Computed values

formula	space group	theory	remark	ω_max(Γ) [cm^-1]
Ag2Cu3	C2/m	MACE-MPA-0 (machine-learned potential)	without LO-TO splitting	179
indium gallium nitride (InGa3N4)	Cm, monoclinic	r²SCANh	without LO-TO splitting	698